Computed values

[r²SCAN] Ca-In compound CaIn3 in P63/mmc: orbital-resolved DOS at E_F for Ca 3d (eV⁻¹ per Ca atom) = 0.32, orbital-resolved DOS at E_F for In 5s (eV⁻¹ per In atom) = 0.077, orbital-resolved DOS at E_F for In 5p (eV⁻¹ per In atom) = 0.30
[r²SCAN] lanthanum rhodium bismuth arsenide (La2Rh4BiAs3) in P-4m2: orbital-resolved DOS at E_F for La 5d (eV⁻¹ per La atom) = 0.60, orbital-resolved DOS at E_F for La 4f (eV⁻¹ per La atom) = 0.10, orbital-resolved DOS at E_F for Rh 4d (eV⁻¹ per Rh atom) = 0.72, orbital-resolved DOS at E_F for Bi 6s (eV⁻¹ per Bi atom) = 0.052, orbital-resolved DOS at E_F for Bi 6p (eV⁻¹ per Bi atom) = 0.36, orbital-resolved DOS at E_F for As 4s (eV⁻¹ per As atom) = 0.041